Calculations on trigonal CuInO2 (No. 156) with PBE yield a unit cell volume of 57.52 Å³ and a number of atoms in the cell of 4.